Simulation summary

* C13H10CuN2O4 in P21: r2SCAN+rVV10 shifted to the HSE06 gap E_onset (direct absorption, α = 1/μm) 4.00 eV, calculated onset energy in excess of the band gap Eg 0.24 eV, E_onset (direct absorption, α = 10/μm) 4.72 eV, direct absorption coefficient at 589 nm 0.00 per μm, maximum theoretical PV efficiency for a 0.5-micrometer-thick absorber (direct absorption only) 0.0 %